Simulation summary

We ran r2SCAN on melt-quenched amorphous (SiO2)0.882(SrO)0.092(Al2O3)0.026 (remark: a learned potential made the glass) and found that its E_form is -2.946 eV per atom.